Calculated properties

formula	symmetry	functional	real part of the relative permittivity at 633 nm	imaginary part of the dielectric function at 633 nm
monoclinic PdCuAu$_{4}$	C2/m, monoclinic	r2SCAN meta-GGA	-10	12
SrPdIn2	Cmcm	r2SCAN meta-GGA	-1.7	14